Calculated properties

Compound & Symmetry & Functional & Result \\
\hline
D019 MoIr$_{3}$ & - & r²SCAN & average self-force constant of Mo 260 N/m; average self-force constant of Ir 270 N/m \\
CuAlCOCl$_{4}$ & P$\bar{1}$, No. 2 & r2SCAN+rVV10 & average self-force constant of Cu 114 N/m; average self-force constant of Al 261 N/m; average self-force constant of C 714 N/m; average self-force constant of O 636 N/m; average self-force constant of Cl 100 N/m \\
double perovskite Ba$_{2}$CaIrO$_{6}$ & - & r²SCAN & average self-force constant of Ba 74 N/m; average self-force constant of Ca 179 N/m; average self-force constant of Ir 750 N/m; average self-force constant of O 180 N/m \\
Cd$_{4}$TeSe$_{3}$ & P$\bar{4}$3m, No. 215 & r2SCAN+rVV10 & average self-force constant of Cd 85 N/m; average self-force constant of Te 119 N/m; average self-force constant of Se 112 N/m \\
ThP$_{2}$S$_{6}$ & P4$_{2}$/m, No. 84 & r2SCAN+rVV10 & average self-force constant of Th 181 N/m; average self-force constant of P 386 N/m; average self-force constant of S 156 N/m \\
CaCrB$_{3}$O$_{7}$ & Cmme, No. 67 & r2SCAN+U & average self-force constant of Ca 83 N/m; average self-force constant of Cr 430 N/m; average self-force constant of B 497 N/m; average self-force constant of O 375 N/m \\
CuCr$_{4}$GeS$_{8}$ & F$\bar{4}$3m, No. 216 & r²SCAN & average self-force constant of Cu 66 N/m; average self-force constant of Cr 192 N/m; average self-force constant of Ge 150 N/m; average self-force constant of S 144 N/m \\
moskvinite KNa$_{2}$YSi$_{6}$O$_{15}$ & - & r²SCAN & average self-force constant of K 27 N/m; average self-force constant of Na 58 N/m; average self-force constant of Y 259 N/m; average self-force constant of Si 765 N/m; average self-force constant of O 351 N/m \\
Mg6Ni16As7 & Fm-3m & r²SCAN & average self-force constant of Mg 73 N/m; average self-force constant of Ni 113 N/m; average self-force constant of As 170 N/m \\
CuGeO3 & C2/m & r2SCAN+rVV10 & average self-force constant of Cu 207 N/m; average self-force constant of Ge 554 N/m; average self-force constant of O 271 N/m \\
BaB$_{4}$Se$_{7}$ & Pmn2$_{1}$, No. 31 & r²SCAN & average self-force constant of Ba 50 N/m; average self-force constant of B 197 N/m; average self-force constant of Se 180 N/m \\
Mg$_{6}$SnO$_{8}$ & Fm$\bar{3}$m, No. 225 & r²SCAN & average self-force constant of Mg 164 N/m; average self-force constant of Sn 575 N/m; average self-force constant of O 200 N/m \\